First-principles data

Ca3ZrSi2O9 (P21/c), Co on Zr's site
functional: r2SCAN with HSE06 band edges
number of unpaired electrons in the +1 charge state: 2
number of unpaired electrons in the -1 charge state: 4
number of unpaired electrons in the -2 charge state: 3
number of unpaired electrons in the -3 charge state: 2

GaAl7P8 (P3m1), neutral Al-on-P antisite (site 3 of 8), 48-atom cell, from the pure elements
functional: r2SCAN+D3(BJ)-ATM
defect formation energy: 4.85 eV

Hf<sub>2</sub>PdGa (Fm-3m)
functional: r2SCAN
volume: 18.3 A^3/atom

Sc<sub>3</sub>ZnO (P6<sub>3</sub>/m)
functional: r2SCAN
formation energy from the elements: -1.45 eV per atom

Sc<sub>5</sub>Sb<sub>4</sub>As (I4/mmm)
functional: HSE06
computed E<sub>gap</sub> with SO coupling: 0.00 eV

calcium magnesium nitride (0001) on top of germanium (111)
functional: r2SCAN+rVV10 with HSE06 band edges
ΔE<sub>v</sub> (CaMg<sub>2</sub>N<sub>2</sub> relative to Ge): -1.12 eV
ΔE<sub>c</sub> (CaMg<sub>2</sub>N<sub>2</sub> relative to Ge): 1.51 eV

ZrTiOSe (P-6m2)
functional: PBEsol
volume: 14.2 A^3/atom

In<sub>3</sub>GaBP<sub>5</sub> (R3m), constrained to the In<sub>3</sub>GaBAs<sub>5</sub> lattice
functional: HSE06
computed smallest direct gap: 0.409 eV

Y3Sb2Se (Immm)
functional: r2SCAN+rVV10
partial DOS of Y 4d states at E<sub>F</sub> per eV and Y atom: 0.45
partial DOS of Sb 5s states at E<sub>F</sub> per eV and Sb atom: 0.003
partial DOS of Sb 5p states at E<sub>F</sub> per eV and Sb atom: 0.087
partial DOS of Se 4p states at E<sub>F</sub> per eV and Se atom: 0.048

Rh<sub>2</sub>CoSn (I4/mmm)
functional: r2SCAN
ε″ (interband, 0.5 eV): 17
ε″ (interband, 0.75 eV): 17
ε″ (interband, 1 eV): 19
ε″ (interband, 1.25 eV): 22
ε″ (interband, 1.5 eV): 24
ε″ (interband, 2 eV): 18

ZrV6Mn2 (C2/m)
functional: r2SCAN
Zr-site bond length averaged over the 14 nearest neighbours: 2.834 angstrom

K2Cd(CN)4 (Fd-3m)
functional: optB86b-vdW
modulus of elasticity in shear (isotropic): 2.34 GPa
E (polycrystalline average): 6.73 GPa
orientation-averaged Poisson's ratio: 0.436
stiffness matrix element C11: 21.5 GPa
stiffness matrix element C12: 15.4 GPa
stiffness matrix element C13: 15.4 GPa

DyAgTe<sub>2</sub> (P-42<sub>1</sub>m), mobile holes (h⁺)
functional: HSE06
largest ratio of power factor to scattering time at room temperature: 8.2 ×10¹⁰ W/(m K² s)
largest ratio of power factor to scattering time at 600 K: 31 ×10¹⁰ W/(m K² s)
largest ratio of power factor to scattering time at 900 K: 63 ×10¹⁰ W/(m K² s)

GeSi<sub>3</sub> (P-4m2)
functional: r2SCAN
hole effective mass m<sub>h</sub>* in the (001) plane: 0.29 mₑ
hole effective mass along the c axis: 0.30 mₑ

InSbSe (Cm), T/K = 300
functional: r2SCAN+rVV10
lattice thermal conductivity κ<sub>L</sub>: 3.0 W/m·K
isotopically pure κ<sub>ph</sub>: 3.0 W/m·K
κ<sub>lat</sub> (grain size 100 nm): 1.9 W/m·K
lattice thermal diffusivity: 2.2 mm²/s
constant-volume heat capacity: 1.36 MJ/(m³ K)
heat-capacity-weighted phonon–phonon linewidth in per cent of frequency: 1.1

BaSrYNbO<sub>6</sub> (P222)
functional: r2SCAN
closest Nb–O contact distance: 1.98 angstrom
closest Y–O contact distance: 2.22 angstrom
closest Sr–O contact distance: 2.56 angstrom
closest Ba–O contact distance: 2.73 angstrom